First-principles data

crystal, space group, method, result
Mo₂O₅ (dimolybdenum pentoxide), "Cmm2, #35", r²SCAN+U, cell volume V 191.9 Å³; number of formula units Z 2
SiGe, Ama2, DFT (r2SCAN), volume of the unit cell (16 atoms) 341.4 Å³
La₂Fe₃Al₉, "C2/c, #15", DFT (r2SCAN), conventional cell volume 978.9 Å³; number of formula units Z 4
TiHf₂B₆, "P6/mmm, #191", DFT (PBEsol), conventional cell volume (Z = 1) 83.92 Å³
Mg2SSe, R3m, CHGNet 0.3.0+D3(BJ) (machine-learned potential), unit cell volume (hexagonal axes) 287.7 Å³; number of formula units Z 3; volume per atom 23.97 Å³
MgZn₃O₄, "Cm, #8", DFT (r2SCAN), unit cell volume 379.3 Å³; number of atoms in the cell 32
beta-trisilicon tetranitride, -, PBEsol+D3(BJ), cell volume (14 atoms) 144.8 Å³
NaAgRuCl₆, "P312, #149", DFT (r2SCAN), conventional cell volume (9 atoms) 218.2 Å³
Y₂TeO₆, "P321, #150", hybrid DFT (HSE06), cell volume V (27 atoms) 367.7 Å³
Zn3CoN, P4/mmm, DFT (PBEsol), cell volume V 61.43 Å³; number of formula units Z 1
CrUO₄ (chromium monouranate), "Pbcn, #60", r²SCAN+U, volume of the unit cell (Z = 4) 294.0 Å³; volume per atom 12.25 Å³
Tl₁₆Hg₇PtTe₁₆, "P1, #1", r²SCAN+rVV10, volume of the unit cell (Z = 1) 1307 Å³
SrMgAg₂In₂, "P-3m1, #164", WC, volume of the unit cell (Z = 1) 144.4 Å³
HfTaC₂, "P4/nmm, #129", DFT (r2SCAN), conventional cell volume 93.92 Å³; number of formula units Z 2
PtGe₆₄, "R-3m, #166", r²SCAN+rVV10, cell volume (hexagonal axes) 4393 Å³; number of atoms in the cell 195
rock-salt zirconium(IV) carbide, "Fm-3m, #225", PBE0, cell volume (Z = 4) 103.3 Å³
AlN (aluminium nitride), "P-6m2, #187", PET-MAD-S 1.6+D3(BJ) (machine-learned potential), volume of the conventional unit cell (2 atoms) 17.04 Å³
MgAu3Sn, Pmmn, DFT (r2SCAN), cell volume V 199.7 Å³; number of formula units Z 2
NiAs-type magnesium monosulfide, -, DFT (r2SCAN), cell volume V (4 atoms) 70.76 Å³; volume per atom 17.69 Å³
HfZrPb₄, "P-1, #2", PET-OMAD-S (machine-learned potential), unit cell volume 296.5 Å³; number of formula units Z 2
Si2CSn, Fmm2, DFT (r2SCAN), cell volume V (Z = 4) 298.5 Å³; volume per atom 18.66 Å³
Ca₂Pt₂Cd, "C2/m, #12", PET-OMAD-S (machine-learned potential), cell volume V 217.3 Å³; number of formula units Z 2; volume per atom 21.73 Å³
GeBi2Se2Te2, Imm2, DFT (PBEsol), unit cell volume 420.9 Å³; number of formula units Z 2; volume per atom 30.07 Å³
Nb₆VZn, "I4/mmm, #139", PET-OMat-S (machine-learned potential), unit cell volume 277.7 Å³; number of atoms in the cell 16; volume per atom 17.36 Å³